Q: What does GGA-PBE give for GaAl5N4As2 (P3m1)?
A: The cell volume is 172.4 Å³ and the number of formula units Z is 1.

Q: What does optB88-vdW give for CuGeTiZn (Pmmm, No. 47)?
A: The cell volume (Z = 1) is 57.97 Å³ and the volume per atom is 14.49 Å³.

Q: What does SevenNet-0 (machine-learned potential) give for BaMnPSb (I4/mmm, No. 139)?
A: The cell volume is 411.2 Å³ and the number of formula units Z is 4.

Task: estimate the r²SCAN result for BiO₄Ta (Cmcm, No. 63).
Answer: cell volume (Z = 4) 422.3 Å³ and volume per atom 17.60 Å³

Task: estimate the r2SCAN+rVV10 result for NaBS2 (R-3c).
Answer: cell volume (hexagonal axes, 72 atoms) 1422 Å³

Task: estimate the GGA-PBE result for tetragonal CaO₃Ti.
Answer: cell volume (20 atoms) 229.1 Å³ and volume per atom 11.45 Å³

Task: estimate the r2SCAN+rVV10 result for Cs₆InSb₃ (P2₁/m, No. 11).
Answer: cell volume (Z = 2) 901.6 Å³

Task: estimate the r²SCAN result for Nb₃O₂₀Ru₇ (Pmmn, No. 59).
Answer: cell volume (60 atoms) 655.8 Å³ and volume per atom 10.93 Å³

Task: estimate the optB88-vdW result for GeTa (F4̄3m, No. 216).
Answer: cell volume 201.1 Å³, number of atoms in the cell 8 and volume per atom 25.14 Å³

Task: estimate the optB86b-vdW result for I₄SeTl₆ (P4/mnc, No. 128).
Answer: cell volume (Z = 2) 814.7 Å³

Q: What does HSE give for MgMoO₄ (C2/c, No. 15)?
A: The cell volume is 276.1 Å³ and the number of formula units Z is 4.

Task: estimate the r²SCAN result for RbKCl2 (Fm-3m).
Answer: cell volume 459.8 Å³, number of formula units Z 4 and volume per atom 28.73 Å³